RbSCl₃ (space group P1̄, triclinic) was studied in r2SCAN+rVV10, where its hole effective mass at 13° from [101̄] equals 2.2 m_0, its mh* (12° from b*) equals 4.2 m_0 and its hole effective mass at 25° from [101] equals 5.6 m_0.
ordered Rb₂.₅Na₀.₅Bi (space group P6₃/mmc, hexagonal) was studied in r2SCAN+rVV10, where its calculated band-gap energy equals 0.15 eV.
Within DFT-r2SCAN, NiPtAs₄ (nickel platinum arsenide) (space group P2₁/c, monoclinic) (remark: metallic, and in good metals electrons carry most of the heat) is found to have a bulk/shear modulus ratio of 1.56, a vl of 5.30 km/s, a sound velocity vT (shear mode) of 3.12 km/s, a Debye-averaged speed of sound of 3.45 km/s, a Debye temperature of 400 K and a κL,min of 0.97 W/(m K).
In3Al2P4Sb (space group R3m) was studied in r2SCAN+D3(BJ)-ATM, where its formation energy per atom equals -0.38 eV/atom.
A zirconium substitutional on yttrium in orthorhombic perovskite yttrium orthocobaltite (in equilibrium with the competing phases the host would decompose into) was studied in r2SCAN with HSE06 band edges, where its defect formation energy at the valence band maximum (q = +1) equals -1.34 eV.
Within DFT-r2SCAN, Ni9Si2Sb (space group P4/mmm) is found to have a volume of 11.1 Å³ per atom.
Within r2SCAN with HSE06 band edges, interstitial praseodymium in Pr₂(HPO₃)₃·H₂O (space group P2₁/c, monoclinic) is found to have a N_unpaired (excluding 4f, q = +3) of 0.00, a N_unpaired (excluding 4f, q = +2) of 1, a N_unpaired (excluding 4f, q = +1) of 0.00, a N_unpaired (excluding 4f, q = 0) of 1, a N_unpaired (excluding 4f, q = -1) of 0.00 and a N_unpaired (excluding 4f, q = -2) of 1.
Pb₄SSeTe₂ (space group R3m, rhombohedral) was studied in DFT-r2SCAN, where its lowest q = 0 optical phonon frequency ν_opt (minus sign if imaginary) equals 28.47 cm⁻¹.
Within r2SCAN+SOC, Ag2CuSbSe4 (space group I-42m) (remark: The undoped crystal's own electrons and holes change the coefficient by 10 μV/K or more up to 10²⁰ per cm³ at 300 K, up to 10²¹ at 600 K and up to 10²¹ at 900 K, and the second set's often at heavier doping and lower temperature too. Those values hang on the overlap, and on giving electrons and holes the same relaxation time. r2SCAN can close a real gap) is found to have an undoped a-axis Seebeck coefficient at room temperature of 8 μV/K, an undoped a-axis Seebeck coefficient at 600 K of 1 μV/K, an undoped a-axis Seebeck coefficient at 900 K of -10 μV/K, an undoped c-axis Seebeck coefficient at room temperature of 27 μV/K, an undoped c-axis Seebeck coefficient at 600 K of 62 μV/K and an undoped c-axis Seebeck coefficient at 900 K of 89 μV/K.
Within r2SCAN shifted to the HSE06 gap, CaK₄Si₃O₉ (space group Ama2, orthorhombic) is found to have a long-wavelength refractive index of 1.59, an electronic dielectric constant of 2.52, an optical constant n at 589 nm of 1.60, a Δn (long-wavelength limit) of 0.004, a Δn(589 nm) of 0.004 and an Abbe number (νd) of 68.
Within DFT-HSE06, BaCu₄Se₃ (barium copper selenide) (space group Cmcm, orthorhombic) is found to have a calculated band-gap energy of 0.69 eV.
Sr₆AsN (space group C2/m, monoclinic) was studied in PET-MAD-S 1.6 (machine-learned potential), where its lowest q = 0 optical phonon frequency ν_opt (minus sign if imaginary) equals 54.96 cm⁻¹.
Rb₂Mg(SO₄)₂·6H₂O (space group P2₁/c, monoclinic) was studied in DFT-r2SCAN, where its elastic tensor component C44 equals 9.6 GPa, its elastic tensor component C55 equals 14.6 GPa, its elastic tensor component C66 equals 6.6 GPa, its elastic tensor component C15 equals -5.3 GPa, its elastic tensor component C25 equals 1.7 GPa and its elastic tensor component C35 equals -2.8 GPa.
Within DFT-r2SCAN, BaAg₂O₂ (barium silver oxide) (space group I4₁/amd, tetragonal) is found to have a D_calc of 6.88 g/cm³, a formation energy with respect to competing phases of 16 meV atom⁻¹ and an E_coh of 3.96 eV/atom.
K2PbZr3O8 (space group R3m) was studied in DFT-r2SCAN, where its formation energy per atom equals -2.90 eV/atom.
Within DFT-r2SCAN, the Y-Fe-Ga compound Y₄FeGa (space group P1̄, triclinic) is found to have a K0 of 48 GPa.